Computed values

monoclinic GaAl2Te3 (C2/m, #12) / first-order quasi-harmonic phonons in HSE06+D3 (with r2SCAN's k-mesh correction) / HSE06 bulk modulus (Reuss average) at 300 K 23.8 GPa / quasi-harmonic atomic volume at 300 K (HSE06) 29.33 Å^3/atom / proportion of the positive thermal expansion contribution cancelled by negative-Grüneisen phonons at 300 K in HSE06 1 %